Fe4Bi3LaO12 (space group #161) | r2SCAN+U | unit-cell volume (hexagonal axes, 120 atoms) 1490 Å³ | volume per atom 12.42 Å³